Calculated properties

AlGaIn2Sb4 (P3m1) by PET-OMAD-S (machine-learned potential) -> cell volume V 253.0 Å³, number of formula units Z 1